Crystal; Symmetry; Theory; Remark; Result
BiSi2O4; C2; r2SCAN+rVV10; -; volume of the unit cell (140 atoms) 2422 Å³
chalcopyrite copper gallium sulfide; I-42d; PBEsol+D3(BJ); -; "volume of the unit cell 289.5 Å³; number of atoms in the cell 16; volume per atom 18.10 Å³"
Au2CuSn; P4mm; GGA-PBEsol; -; volume of the unit cell (4 atoms) 69.30 Å³
BaPAs; P2_1/m; r²SCAN; doubtful: it relaxed to a cell whose proportions differ from the given one's by over 8%; volume of the unit cell (Z = 2) 166.7 Å³
lithium tungsten phosphide (Li6WP4); P6_3mc; r²SCAN; -; "volume of the unit cell (22 atoms) 387.9 Å³; volume per atom 17.63 Å³"
CsNa2TeCl; Cmcm; r2SCAN+rVV10; -; volume of the unit cell (20 atoms) 669.6 Å³
alpha-beryllium sulfate; -; MACE-MPA-0 (machine-learned potential); -; "volume of the unit cell 148.5 Å³; number of formula units Z 2"
Mn3RuSi; R3m; r²SCAN; -; "volume of the unit cell (hexagonal axes) 199.8 Å³; number of formula units Z 3"
alpha-K2Hg3Sn2S8; -; GGA-PBEsol; -; "volume of the unit cell 1640 Å³; number of atoms in the cell 60"
V2NP; P6_3/mmc; r²SCAN; -; "volume of the unit cell 87.22 Å³; number of atoms in the cell 8; volume per atom 10.90 Å³"
intermetallic W3Mo; P4/mmm; GGA-PBE; -; "volume of the unit cell 63.64 Å³; number of atoms in the cell 4"
intermetallic CoCu2Al; Cmmm; SevenNet-l3i5 (machine-learned potential); -; volume of the unit cell (Z = 2) 97.86 Å³
ZnInPO; Pmc2_1; MACE-MPA-0 (machine-learned potential); -; "volume of the unit cell 146.7 Å³; number of atoms in the cell 8"
intermetallic Sr4Pd2Ga3; C2/m; r²SCAN; -; "volume of the unit cell 495.5 Å³; number of formula units Z 2"
intermetallic W4Ag; I4/mmm; GGA-PBE; -; "volume of the unit cell 165.5 Å³; number of atoms in the cell 10"
La4AsN3; Pm-3m; RPBE; -; volume of the unit cell (Z = 1) 179.4 Å³
SbTaBi2I2; P-6m2; PBE+D3(BJ); -; "volume of the unit cell 170.6 Å³; number of atoms in the cell 6; volume per atom 28.43 Å³"
intermetallic CoCu; C2/m; GGA-PBE; -; "volume of the unit cell 91.15 Å³; number of formula units Z 4"
silver hexachloroplatinate (Ag2PtCl6); Fm-3m; PET-OMat-S (machine-learned potential); -; "volume of the unit cell 866.0 Å³; number of formula units Z 4"
SrB2O2S2; Pbcn; r²SCAN; -; volume of the unit cell (Z = 4) 511.6 Å³
SrCu2BiF8; P-1; SevenNet-l3i5 (machine-learned potential); -; "volume of the unit cell 179.2 Å³; number of atoms in the cell 12"
fcc ruthenium; -; GGA-PBE; -; volume of the unit cell (4 atoms) 55.31 Å³
lanthanum mercury antimonide (La3Hg3Sb4); I-43d; GGA-PBEsol; -; "volume of the unit cell 1110 Å³; number of atoms in the cell 40"
B2 CoTi; -; MEAM (force field); -; "volume of the unit cell 24.93 Å³; number of formula units Z 1"